Calculations on Ba$_8$GeMn (No. 129) (wavelength: 555, thickness: 10) with r2SCAN, from the optical spectrum yield a plasma energy of the free electrons of 1.28 eV. With r2SCAN, from the optical spectrum, we obtain for SrNd3Te4 (P63mc) a plasma energy of the free electrons of 2.61 eV.